RbLuTe2 in R-3m
functional: PET-OMAD-S (machine-learned potential)
wavenumber of the lowest-lying optical phonon at the Brillouin zone centre (negative if imaginary): 63.73 1/cm
lattice thermal conductivity (κ_xx + κ_yy + κ_zz)/3 at room temperature: 1.561 W/(m K)
κ_lat ⊥ c at room temperature: 1.583 W/(m K)
lattice thermal conductivity in the c direction at room temperature: 1.518 W/(m K)
κ_l,avg (300 K, no isotope scattering): 1.572 W/(m K)

CdBeSSe in R3m
functional: PBEsol
wavenumber of the lowest-lying optical phonon at the Brillouin zone centre (negative if imaginary): 64.13 1/cm

hexagonal InCu2Sn in P-6m2, No. 187
functional: PET-OMat-S (machine-learned potential)
wavenumber of the lowest-lying optical phonon at the Brillouin zone centre (negative if imaginary): 104.7 1/cm

MoRuCo2 in P4/mmm
functional: SevenNet-l3i5 (machine-learned potential)
wavenumber of the lowest-lying optical phonon at the Brillouin zone centre (negative if imaginary): -60.37 1/cm

beta-brass (CuZn) in Pm-3m, -1% biaxial strain in the (111) plane
functional: PBEsol
wavenumber of the lowest-lying optical phonon at the Brillouin zone centre (negative if imaginary): 205.7 1/cm

rhombohedral GaAlSb2 in R-3m, No. 166
functional: PBEsol
wavenumber of the lowest-lying optical phonon at the Brillouin zone centre (negative if imaginary): 80.18 1/cm

tetragonal NaMgGe in P4/nmm, No. 129
functional: PET-OMat-S (machine-learned potential)
wavenumber of the lowest-lying optical phonon at the Brillouin zone centre (negative if imaginary): 104.7 1/cm

InAl2SbAs2 in I-4m2
functional: PBE
wavenumber of the lowest-lying optical phonon at the Brillouin zone centre (negative if imaginary): 60.06 1/cm

rhombohedral SnB3 in R-3m, No. 166
functional: PBEsol
wavenumber of the lowest-lying optical phonon at the Brillouin zone centre (negative if imaginary): 137.2 1/cm
300 K lattice-scattering resistivity in the basal plane: 21.16 micro-ohm cm
phonon-limited electrical resistivity ρ_c at room temperature: 8.107 micro-ohm cm
electron-phonon coupling strength λ: 0.525
electronic mean free path at room temperature: 12.40 nm

LiBSiO4 in I-4, +1.6% biaxial strain in the (001) plane
functional: PBEsol
wavenumber of the lowest-lying optical phonon at the Brillouin zone centre (negative if imaginary): 254.0 1/cm
lattice thermal conductivity (κ_xx + κ_yy + κ_zz)/3 at room temperature: 19.48 W/(m K)
κ_lat ⊥ c at room temperature: 20.56 W/(m K)
lattice thermal conductivity in the c direction at room temperature: 17.32 W/(m K)
κ_l,avg (300 K, no isotope scattering): 19.82 W/(m K)

gahnite (ZnAl2O4)
functional: PBEsol
wavenumber of the lowest-lying optical phonon at the Brillouin zone centre (negative if imaginary): 188.6 1/cm
lattice thermal conductivity (κ_xx + κ_yy + κ_zz)/3 at room temperature: 29.07 W/(m K)
κ_l,avg (300 K, no isotope scattering): 29.88 W/(m K)
lab value: thermal conductivity = 27.3 W/(m K) (ceramic, 97.0% dense, xenon flash)

rhombohedral LiAsO3 in R-3c, No. 167
functional: SevenNet-l3i5+D3(BJ) (machine-learned potential)
wavenumber of the lowest-lying optical phonon at the Brillouin zone centre (negative if imaginary): -95.72 1/cm

BeHgS2 in P3m1
functional: PET-MAD-S 1.6 (machine-learned potential)
wavenumber of the lowest-lying optical phonon at the Brillouin zone centre (negative if imaginary): 58.67 1/cm
lattice thermal conductivity (κ_xx + κ_yy + κ_zz)/3 at room temperature: 3.783 W/(m K)
κ_lat ⊥ c at room temperature: 4.009 W/(m K)
lattice thermal conductivity in the c direction at room temperature: 3.332 W/(m K)
κ_l,avg (300 K, no isotope scattering): 3.802 W/(m K)

beta-NaS in P63/mmc, -1% uniaxial strain along [0001]
functional: PBE
wavenumber of the lowest-lying optical phonon at the Brillouin zone centre (negative if imaginary): 68.12 1/cm

AlBAs2 in R3m, at 10 GPa
functional: PBEsol
wavenumber of the lowest-lying optical phonon at the Brillouin zone centre (negative if imaginary): 68.99 1/cm

Al4PN3 in R3m
functional: PET-OMat-S (machine-learned potential)
wavenumber of the lowest-lying optical phonon at the Brillouin zone centre (negative if imaginary): 111.7 1/cm

tetragonal LaAuAl3 in I4mm, No. 107
functional: r2SCAN
wavenumber of the lowest-lying optical phonon at the Brillouin zone centre (negative if imaginary): 83.92 1/cm

orthorhombic HfTiN in Pmn2_1, No. 31
functional: PET-OMat-S (machine-learned potential)
wavenumber of the lowest-lying optical phonon at the Brillouin zone centre (negative if imaginary): 70.33 1/cm

Pt5GaP in P4/mmm
functional: PBEsol
wavenumber of the lowest-lying optical phonon at the Brillouin zone centre (negative if imaginary): 61.96 1/cm

trigonal Rh2Ni in P-3m1, No. 164
functional: PBEsol
wavenumber of the lowest-lying optical phonon at the Brillouin zone centre (negative if imaginary): 117.3 1/cm

trigonal AlTaCN in P3m1, No. 156
functional: PET-MAD-S 1.6 (machine-learned potential)
wavenumber of the lowest-lying optical phonon at the Brillouin zone centre (negative if imaginary): 175.2 1/cm

tetragonal InAl2Sb3 in I-4m2, No. 119
functional: PBEsol
wavenumber of the lowest-lying optical phonon at the Brillouin zone centre (negative if imaginary): 44.53 1/cm
lattice thermal conductivity (κ_xx + κ_yy + κ_zz)/3 at room temperature: 12.44 W/(m K)
κ_lat ⊥ c at room temperature: 14.22 W/(m K)
κ_l,avg (300 K, no isotope scattering): 12.55 W/(m K)

hexagonal Au2PdSn in P-6m2, No. 187
functional: PBEsol
wavenumber of the lowest-lying optical phonon at the Brillouin zone centre (negative if imaginary): 87.49 1/cm

rhombohedral MgCd2ZnSe4 in R3m, No. 160
functional: PBEsol
wavenumber of the lowest-lying optical phonon at the Brillouin zone centre (negative if imaginary): 30.12 1/cm

cubic LiHgP in F-43m, No. 216
functional: LDA
wavenumber of the lowest-lying optical phonon at the Brillouin zone centre (negative if imaginary): 169.2 1/cm

WTaAl2 in P4/mmm
functional: LDA
wavenumber of the lowest-lying optical phonon at the Brillouin zone centre (negative if imaginary): 73.85 1/cm

Li2MoO4 in Fd-3m
functional: PBEsol
wavenumber of the lowest-lying optical phonon at the Brillouin zone centre (negative if imaginary): 123.5 1/cm
mean electronic dielectric constant ε_∞: 3.538
lattice thermal conductivity (κ_xx + κ_yy + κ_zz)/3 at room temperature: 1.986 W/(m K)
κ_l,avg (300 K, no isotope scattering): 2.026 W/(m K)
orientationally averaged refractive index in the long-wavelength limit: 1.881
signed birefringence (n_ε − n_ω): 0.000

rhombohedral CdCl2 in R-3m, No. 166, -1.2% biaxial strain in the (0001) plane
functional: PBE+D3(BJ)
wavenumber of the lowest-lying optical phonon at the Brillouin zone centre (negative if imaginary): 125.7 1/cm
lattice thermal conductivity (κ_xx + κ_yy + κ_zz)/3 at room temperature: 2.598 W/(m K)
κ_lat ⊥ c at room temperature: 3.463 W/(m K)
κ_l,avg (300 K, no isotope scattering): 2.617 W/(m K)

cubic WMoSi in F-43m, No. 216
functional: r2SCAN
wavenumber of the lowest-lying optical phonon at the Brillouin zone centre (negative if imaginary): 193.6 1/cm

tetragonal NbSiC in P4/nmm, No. 129
functional: PBEsol
wavenumber of the lowest-lying optical phonon at the Brillouin zone centre (negative if imaginary): 113.8 1/cm

tetragonal CoNiSn2 in P4/mmm, No. 123
functional: PET-OMat-S (machine-learned potential)
wavenumber of the lowest-lying optical phonon at the Brillouin zone centre (negative if imaginary): 54.74 1/cm

delafossite InCuO2 in R-3m
functional: PET-OMAD-S (machine-learned potential)
wavenumber of the lowest-lying optical phonon at the Brillouin zone centre (negative if imaginary): 117.8 1/cm